Simulation summary

stannite CuZn2InS4 by r2SCAN with HSE06 band edges → Fermi-level limit for hole doping measured upward from the top of the valence band 0.40 eV, n-type doping limit below the CBM 0.42 eV